Calculated properties

* CH<sub>7</sub>In<sub>3</sub>O (space group P-1, No. 2): r2SCAN+D3(BJ) calculated E<sub>g</sub>^dir 2.192 eV
* Ti<sub>2</sub>MoIr (space group P4/mmm, No. 123), iridium-193 Mössbauer spectra: r2SCAN chemical isomer shift of Ir relative to iridium metal 1.48 mm/s
* amorphous Zn37Sn34Ga29 oxide: r2SCAN with HSE06's shift (remark: a learned potential made the glass) refractive index (633 nm) 2.027
* B20 PtAl (space group P2<sub>1</sub>3, No. 198), +0.75% shear deformation between [110] and [001]: PBEsol lowest ω<sub>opt</sub>(Γ) (< 0 if imaginary) 98.57 cm-1
* amorphous La<sub>20</sub>Al<sub>20</sub>O<sub>60</sub> (at.%), Zr substituting for Al, averaged over sites: HSE06 (remark: this method missed its lab check; a learned potential made the glass; only 1 of 6 sites gave a value) vertical charge transition level above the VBM, charge 0 to -1 5.85 eV, vertical charge transition level below the CBM, charge 0 to -1 -0.48 eV
* InGaN<sub>2</sub> (space group I-42d, No. 122), temperature: 600 K: r2SCAN a-axis lattice thermal conductivity 27 W/(m K), lattice thermal conductivity κ<sub>l</sub> in the b direction 27 W/(m K), lattice thermal conductivity along [001] 26 W/(m K)
* Ba<sub>4</sub>Zr<sub>3</sub>TiO<sub>12</sub> (space group I4mm, No. 107): r2SCAN Fröhlich effective mass for holes 2.1 m_e, Fröhlich effective mass for electrons 0.91 m_e
* V2MoIn (space group P4/mmm): r2SCAN N(E<sub>F</sub>) 0.35 per eV per atom